DFT results

Q: What does MACE-MPA-0 (machine-learned potential) give for Cu2CdGeS3Te in Cm?
A: The cell volume V is 359.7 Å³ and the number of atoms in the cell is 16.

Task: estimate the DFT-PBE result for α-Si₃N₄.
Answer: cell volume V 298.9 Å³, number of formula units Z 4 and volume per atom 10.68 Å³

Q: What does PET-MAD-S 1.6 (machine-learned potential) give for Bi in Pmma (remark: doubtful)?
A: The cell volume V (2 atoms) is 68.91 Å³ and the volume per atom is 34.45 Å³.

Q: What does DFT (LDA) give for Ge₅Si in Imm2, #44?
A: The cell volume V (12 atoms) is 256.9 Å³.

Q: What does rev-vdW-DF2 give for the tungsten telluride WTe₂ in P-6m2, #187?
A: The cell volume V (Z = 4) is 311.8 Å³ and the volume per atom is 25.98 Å³.

Task: estimate the DFT-PBE result for intermetallic Mn₃Ga₂Al in Cmmm, #65.
Answer: cell volume V 160.2 Å³ and number of atoms in the cell 12

Q: What does DFT-HSE06 give for intermetallic Ca₃Ag₂In in P4/mmm, #123?
A: The cell volume V (Z = 1) is 163.3 Å³.

Task: estimate the DFT-PBEsol result for PdSb in F-43m.
Answer: cell volume V 206.9 Å³, number of atoms in the cell 8 and volume per atom 25.87 Å³

Q: What does r²SCAN+rVV10 give for the barium thallium oxide Ba₇Tl₃O₂ in Cmmm, #65?
A: The cell volume V (24 atoms) is 780.5 Å³ and the volume per atom is 32.52 Å³.

Task: estimate the DFT-r2SCAN result for SrMg5O6 in C2/m.
Answer: cell volume V (24 atoms) 256.3 Å³

Q: What does DFT-PBEsol give for Zn2SnO4 in Pbam?
A: The cell volume V is 161.7 Å³ and the number of atoms in the cell is 14.

Task: estimate the SevenNet-0 (machine-learned potential) result for the tantalum niobium sulfide TaNbS₅ in I4mm, #107.
Answer: cell volume V 480.6 Å³ and number of formula units Z 2